formula; symmetry; method; result
orthorhombic NiPt2Ta; Pmmn; MACE-MPA-0 (machine-learned potential); V/N 15 Å3/atom
cubic BiBaO3; Fm-3m; r²SCAN; "R(450 nm) 12 %; R(550 nm) 6 %; R(633 nm) 20 %; R(650 nm) 25 %"